r²SCAN+rVV10 with HSE06 band edges run on monoclinic In2 Mo1 O10 Te2 in P21/c, #14, Mo-on-Te antisite, 4e site (0.39, 0.23, 0.76) finished: (+1/+2) double donor level above the valence band = 2.18 eV, (+1/+2) double donor level below the conduction band = 1.74 eV, (0/+1) donor level above the valence band = 2.70 eV, (0/+1) donor level below the conduction band = 1.22 eV, (-1/0) acceptor level above the valence band = 2.96 eV, (-1/0) acceptor level below the conduction band = 0.96 eV
r²SCAN run on TbNi2Si2 in I4/mmm finished: maximum ρλ over the transport axes = 11.7 ×10⁻¹⁶ Ω m²
r²SCAN run on orthorhombic Cu1 Se3 Th1 Tl1 in Cmcm, #63 finished: strong-absorption onset (α = 10 μm⁻¹) = 2.719 eV, reflectance R at λ = 589 nm = 28.03 %, real part of the complex refractive index at 589 nm = 3.250, k (589 nm) = 0.014, real part of the complex refractive index at 193 nm = 1.692, k (193 nm) = 2.011
r²SCAN+rVV10 and r²SCAN run on orthorhombic Ba2 P2 Zn1 in Cmc21, #36 (remark: signs depend on the cell's orientation) finished: piezoelectric tensor component e15 = -0.05 C/m2, piezoelectric tensor component e24 = -0.46 C/m2, piezoelectric tensor component e31 = -0.16 C/m2, piezoelectric tensor component e32 = -0.60 C/m2, piezoelectric tensor component e33 = 0.41 C/m2
WC run on trigonal C1 La1 N2 O2 Sc1 in P3m1, #156 finished: formation energy from the elements = -2.1 eV atom⁻¹
r²SCAN run on Pd12Ag5Au in C2/m finished: formation energy from the elements = 0.0 eV atom⁻¹
r²SCAN run on tetragonal Au2 Nb2 Ta1 in I4/mmm, #139 finished: mean atomic volume = 18 Å³ per atom
r²SCAN+rVV10 run on orthorhombic ordered K0.5Li0.5CuCl2 in I222, #23 finished: average QTAIM atomic volume of K = 20.3 Å³, average QTAIM atomic volume of Li = 3.6 Å³, average QTAIM atomic volume of Cu = 16.3 Å³, average QTAIM atomic volume of Cl = 30.4 Å³
r²SCAN run on AgZnAl in Imm2 (remark: metallic, and in good metals electrons carry most of the heat) finished: ratio of bulk modulus to shear modulus = 2.65, v_l = 4.51 km/s, transverse speed of sound = 2.26 km/s, v_m = 2.53 km/s, Debye temperature θ_D = 301 K, minimum phonon thermal conductivity = 0.80 W/m-K
r²SCAN run on Gd0.75Lu0.25TaO4 in P2/c, #13, random alloy finished: alloy formation energy relative to the end members = 2.4 meV per atom, Ω (regular solution model) = 0.075 eV per shared site, net spin magnetic moment per atom = 0.00 μB per atom, calculated density = 9.05 g/cc, V/V_Vegard − 1 = 0.0 %
r²SCAN run on tetragonal In1 Lu1 Sc1 in P4/nmm, #129 finished: bulk resistivity × MFP, c direction = 30.33 10⁻¹⁶ Ω m²
r²SCAN run on monoclinic Co2 Pd1 Zr8 in C2/m, #12 finished: PDOS(E_F) of zirconium 4d orbitals per eV per atom of Zr = 0.81, PDOS(E_F) of cobalt 3d orbitals per eV per atom of Co = 0.40, PDOS(E_F) of palladium 4d orbitals per eV per atom of Pd = 0.40
r²SCAN+rVV10 run on C12H10N2O4SZn in C2/c finished: conduction-band effective mass = 8.40 m0
r²SCAN run on monoclinic Au8 Pd3 in C2/m, #12 finished: imaginary part of the dielectric constant due to interband transitions at 3 eV = 10, imaginary part of the dielectric constant due to interband transitions at 5 eV = 4.9
r²SCAN + SOC run on trigonal B2 Bi1 F1 O4 in P32, #145, electrons finished: S at carrier concentration 1e+18 cm⁻³ and T = 600 K = -747 μV K⁻¹, S at carrier concentration 1e+19 cm⁻³ and T = 600 K = -548 μV K⁻¹, S at carrier concentration 1e+20 cm⁻³ and T = 600 K = -350 μV K⁻¹, S at carrier concentration 1e+21 cm⁻³ and T = 600 K = -152 μV K⁻¹
G0W0 with spin-orbit coupling run on ScGa(BO3)2 in R-3 finished: theoretical band gap = 7.8 eV